According to DFT (r2SCAN), Cl on S's site next to Re on Mo's site in 2H-MoS2 in P63/mmc (remark: the donor level of Re_Mo is probably too deep) has an association energy for Cl_S⁺¹ + Re_Mo⁺¹ -> (Cl_S-Re_Mo)⁺² (energy cost of separating the pair) of -0.68 eV, an association energy for Cl_S⁰ + Re_Mo⁺¹ -> (Cl_S-Re_Mo)⁺¹ (energy cost of separating the pair) of 0.08 eV and an association energy for Cl_S⁰ + Re_Mo⁰ -> (Cl_S-Re_Mo)⁰ (energy cost of separating the pair) of 0.50 eV. At the r2SCAN+rVV10 and r2SCAN level, ordered SiTe₀.₅Se₁.₅ in Cm shows a dimensionless Fröhlich coupling strength for electrons of 0.446, an e⁻ polaron binding energy of 22 meV, an electron polaron effective mass of 0.65 mₑ, a Fröhlich coupling constant α for holes of 0.632, an Eb (hole polaron) of 30 meV and an effective mass of the hole polaron of 1.5 mₑ. According to LAK, Na2MnGe2Se6 in I4/mcm has a formation energy per atom of -0.75 eV atom⁻¹. According to rVV10, Ni₂SbTe₂ in P6₃/mmc has a crystal density of 7.42 g/cc, a ΔE vs. competing phases of -23 meV atom⁻¹ and a D(EF) of 0.56 per eV per atom. According to DFT (r2SCAN), AgOTeY in P4/nmm has a Te 5s PDOS per atom integrated over occupied states of 1.8, a centroid of the occupied Te 5s PDOS (E_VBM = 0) of -11.23 eV, a Te 5p PDOS per atom integrated over occupied states of 4.8 and a centroid of the occupied Te 5p PDOS (E_VBM = 0) of -2.55 eV. At the r2SCANh level, LaAl2N3 in Cmc21 shows a calculated energy gap of 2.78 eV. According to r2SCAN+rVV10 with HSE06 band edges, Nd on Bi's site in orthorhombic Bi2Se3 in Pnma (site 4c at 0.01 0.25 0.17) has a ZPL (h⁺ capture at q = +1) of 0.90 eV, a Franck–Condon relaxation energy on hole trapping by the +1 charge state of 0.72 eV, a mean energy of the phonons coupled to hole capture by a centre of charge +1 of 3 meV, a lower-bound Huang-Rhys factor for capture of a hole by the defect with charge +1 of 241.4 and a classical activation energy for non-radiative capture of a hole by the defect with charge +1 of 0.01 eV. At the DFT (r2SCAN) level, CdGaIrRh in F-43m shows a formation energy per atom of -0.25 eV atom⁻¹. According to DFT (r2SCAN), Cs2Hg3C22 in Cmmm has a V/N of 14.0 Å^3/atom. According to DFT (r2SCAN), CuGeHo in P6₃/mmc has a bare intraband plasma frequency ħω_p of 2.86 eV, a smallest principal Drude plasma energy ħω_p of 1.89 eV, a first (lowest) plasmon energy of 15.11 eV, a −Re(ε)/Im(ε) at a wavelength of 633 nm of 0.31, a solar absorptance of an opaque sample of 46 % and a daylight transmission at 10 nm thickness of 33 %. According to DFT (r2SCAN), C₃Cr₂Ga₃V₄ in C2/c has an EFG tensor eigenvalue Vzz for Cr of 0.48 ×10²¹ V/m², a quadrupole asymmetry parameter for chromium of 0.87, a magnitude of CQ(Cr) of 1.76 MHz and a maximum chromium nuclear quadrupole resonance (NQR) frequency of 0.985 MHz. According to r2SCAN with HSE06 band edges, a vacancy on the O sublattice in Nb₃O₂₄Sc₁₁ in P1 (1a site, fractional coordinates 0.47, 0.15, 0.01, growth limit where the defect forms most readily) (remark: further charges may be stable) has a formation energy with the Fermi level at midgap of -0.68 eV. At the r2SCAN with HSE06 band edges level, interstitial Bi in Bi2O2(SO4) in C2/c (in the growth that favours it most) shows a formation energy at the VBM for charge state +3 of -1.21 eV, a formation energy at the VBM for charge state +2 of 1.06 eV, a formation energy at the VBM for charge state +1 of 2.75 eV, a formation energy at the VBM for charge state 0 of 5.95 eV and a formation energy at the VBM for charge state -1 of 9.11 eV. At the r2SCAN+rVV10 level, Br₅Fr₄K in I4/m shows a K 3p PDOS per atom integrated over occupied states of 6.0, a centroid of the occupied K 3p PDOS (E_VBM = 0) of -11.74 eV, a Br 4p PDOS per atom integrated over occupied states of 5.8 and a centroid of the occupied Br 4p PDOS (E_VBM = 0) of -0.38 eV. According to r2SCAN+rVV10, (SiO₂)₀.₉₇₄(B₂O₃)₀.₀₂₆ glass (remark: a learned potential made the glass) has an optical dielectric constant of 2.17 and an εs of 3.87. At the DFT (r2SCAN) level, In₃Zr₂ in Fdd2 shows an EFG tensor eigenvalue Vzz for Zr of -3.49 ×10²¹ V/m², a quadrupole asymmetry parameter for zirconium of 0.49, a magnitude of CQ(Zr) of 14.9 MHz and a maximum zirconium nuclear quadrupole resonance (NQR) frequency of 4.27 MHz.